DFT results

r²SCAN predicts that Ba2VO3(PO4) (No. 8) (remark: has imaginary modes) has an electronic dielectric constant of 2.99, a refractive index n of 1.73, a birefringence of 0.033, a sub-gap reflectivity R of 0.071, an electronic dipole polarizability of 18.3 Å³ per formula unit and a highest longitudinal-optic (LO) polar mode frequency of 1122 1/cm. r²SCAN gives BaSr2GaO4F (No. 140) an electronic dielectric constant of 3.44, an ionic contribution to the dielectric constant of 10.8, a refractive index n of 1.85, a birefringence of 0.001, a sub-gap reflectivity R of 0.089 and an electronic dipole polarizability of 14.6 Å³ per formula unit. HSE06 gives DyMoO4Cl (No. 12) an electronic dielectric constant of 3.35, a refractive index n of 1.83, a birefringence of 0.104, a sub-gap reflectivity R of 0.086 and an electronic dipole polarizability of 12.6 Å³ per formula unit. r2SCAN and HSE06 gives CuPdF4 (P21/c) an electronic dielectric constant of 2.81, an ionic contribution to the dielectric constant of 1.67, a refractive index n of 1.68, a birefringence of 0.196, a sub-gap reflectivity R of 0.064 and an electronic dipole polarizability of 7.04 Å³ per formula unit. r²SCAN predicts that BaPd(SO4)2 (No. 12) has an electronic dielectric constant of 2.88, an ionic contribution to the dielectric constant of 3.80, a refractive index n of 1.70, a birefringence of 0.278, a sub-gap reflectivity R of 0.067 and an electronic dipole polarizability of 17.3 Å³ per formula unit. r²SCAN gives half-Heusler ZrRuTe an electronic dielectric constant of 15.7, an ionic contribution to the dielectric constant of 10.2, a refractive index n of 3.96, a birefringence of 0.000, a sub-gap reflectivity R of 0.356 and an electronic dipole polarizability of 12.3 Å³ per formula unit. HSE06 gives Ho2Zn(SO4)2(TeO3)2 (P-1) an electronic dielectric constant of 3.17, a refractive index n of 1.78, a birefringence of 0.095, a sub-gap reflectivity R of 0.079 and an electronic dipole polarizability of 28.3 Å³ per formula unit. r²SCAN gives InGeO3 (No. 15) (remark: has imaginary modes) an electronic dielectric constant of 4.39, a refractive index n of 2.09, a birefringence of 0.060, a sub-gap reflectivity R of 0.125, an electronic dipole polarizability of 8.74 Å³ per formula unit and a highest longitudinal-optic (LO) polar mode frequency of 858 1/cm.